First-principles data

According to r2SCAN, TaRhSn (F-43m) has a first-order pressure coefficient of the electronic gap of 5.4 meV/GPa, a theoretical volume deformation potential of the band gap aV of -0.98 eV, a theoretical change in the smallest direct energy gap per unit volumetric strain of -0.46 eV and a bulk modulus of 181 GPa. At the r2SCAN with HSE06 band edges level, a substitutional Li impurity at the Mg site (LiMg) in Cu2MgSiSe3S (Cm) (at the chemical potential limit most favorable to the defect) shows a charge-state 0 formation energy (EF at the VB maximum) of 0.70 eV and a charge-state -1 formation energy (EF at the VB maximum) of 0.84 eV. At the r2SCAN level, InGeO3 (P-31m) shows an average on-site force constant of In of 282 N/m, an average on-site force constant of Ge of 439 N/m and an average on-site force constant of O of 222 N/m. At the PET-OMAD-S (machine-learned potential) level, ZnAgRhH6 (F-43m) shows an E_f of 0.02 eV/atom. According to r2SCAN, strontium hexafluorogermanate (SrGeF6) (Fm-3m) has a first-order pressure coefficient of the electronic gap of 88.1 meV/GPa, a theoretical volume deformation potential of the band gap aV of -4.87 eV, a theoretical change in the smallest direct energy gap per unit volumetric strain of -4.87 eV and a bulk modulus of 55.3 GPa. According to HSE06, TlAg2F6 (P21/c) has a theoretical bandgap Eg for a single spin orientation of 3.01 eV. At the r2SCAN level, SrMgZn2In2 (P-3m1) shows a spectral width of the indefinite-permittivity range of 0.00 eV and a mean ε2 over 800–2500 nm (interband only, no Drude term) of 28. According to r2SCAN+U, TlNiAlF6 (P312) has an in-plane (ab) electron effective mass of 7.4 m₀ and a me*[001] of 6.5 m₀.